Ti3NbMoAl [I4/mmm] | PBEsol | volume of the conventional unit cell: 386.2 Å³ | number of formula units Z: 4
Y3AlO [Pm-3m] | r2SCAN+U | volume of the conventional unit cell (Z = 1): 105.1 Å³ | volume per atom: 21.02 Å³